- half-Heusler TiNiSb: DFT (LDA) density 7.71 g/cm³, energy above competing phases 50 meV/atom, states at Fermi level 1.07 per eV per atom